Computed values

crystal & symmetry & theory & result \\
\hline
LiCe(BH4)3Cl & #217 & DFT-HSE06 & theoretical band gap 4.58 eV \\
C8H8Ag2N6O7S & #9 & r2SCAN+rVV10 shifted to the HSE06 gap & refractive index at 589 nm (at 6° from a) 1.80; refractive index at 589 nm (nearly perpendicular to the ab plane) 1.96; refractive index at 589 nm (along b) 2.01 \\